Simulation summary

Crystal; Symmetry; Case; Functional; Cleavage energy Ecl [J/m2]
As4P3Br3; Cm; 2D sheet, 2L; PBE+D3(BJ); 0.33
MnCo2O6; C2/m; 2D sheet, 2L; PBE+D3(BJ); 0.32
ordered W0.5Mo0.5SSe; Cm; 2D sheet, 5L; PBE+D3(BJ); 0.59
WSTe; R3m; 2D sheet, 4L; PBE+D3(BJ); 0.87
MgPbO2; P4mm; 2D sheet, 1 ML; PBE+D3(BJ); 0.32
tetradymite-type Sb2SeTe2; R-3m; 2D sheet, 2L; PBE+D3(BJ); 0.46
Sb2Se2Te; R3m; 2D sheet, 3L; PET-MAD-S 1.6+D3(BJ) (machine-learned potential); 0.38
SnZnSe2; R3m; sheet, 3 layers; SevenNet-0+D3(BJ) (machine-learned potential); 0.35
VSnS4; P2/m; 2D sheet, 1 ML; vdW-DF-cx; 0.45
C; R-3m; sheet, 2 layers; rev-vdW-DF2; 0.40
Sn2GeSSe5; Cm; 2D sheet, 2L; r²SCAN+D3(BJ); 0.32
FeC2N2S2; C2/m; sheet, 2 layers; rev-vdW-DF2; 0.25
diantimony trisulfide (Sb2S3); R-3m; 2D sheet, 3L; PBE+D3(BJ); 0.36
SnMgTiTe4; R3m; 2D sheet, 1 ML; rVV10; 0.47
NbWS4; Cm; sheet, 2 layers; PBE+D3(BJ); 0.65
HfSSe; P-3m1; sheet, 4 layers; PBE+D3(BJ); 0.45
4H-cadmium diiodide; -; 2D sheet, 1 ML; r²SCAN+D3(BJ); 0.19
SbTaSe4; Cm; 2D sheet, 3L; LDA; 0.35
4H-SnSe2; P63mc; sheet, 3 layers; PET-MAD-S 1.6+D3(BJ) (machine-learned potential); 0.32
SiV2MoO10; P-4; 2D sheet, 2L; PBE+D3(BJ); 0.52
WMoS4; Pmma; sheet, 1 layer; rev-vdW-DF2; 0.37
TaWS4; Cm; 2D sheet, 1 ML; rev-vdW-DF2; 0.49
GeSSe; P2/m; 2D sheet, 4L; PBE+D3(BJ); 0.38
SnPtS4; C2/m; 2D sheet, 1 ML; r²SCAN+D3(BJ); 0.32
ordered WS0.5Se1.5; Pmn21; 2D sheet, 3L; PET-OMAD-S+D3(BJ) (machine-learned potential); 0.94
ordered In0.5Ga0.5Se; P63mc; 2D sheet, 2L; PBE+D3(BJ); 0.31
ZrSSe; P3m1; sheet, 2 layers; MACE-MPA-0+D3(BJ) (machine-learned potential); 0.44
TaMoS4; C2/m; 2D sheet, 2L; r²SCAN+D3(BJ); 0.49
β-indium(II) selenide; -; 2D sheet, 2L; PBE+D3(BJ); 0.30
ordered In0.75Ga0.25Te0.5Se0.5; Cm; 2D sheet, 2L; PET-OMat-S+D3(BJ) (machine-learned potential); 0.30
3R-moly disulfide; R3m; 2D sheet, 4L; LDA; 0.33
NbMoSe4; Cm; sheet, 2 layers; r²SCAN+D3(BJ); 0.50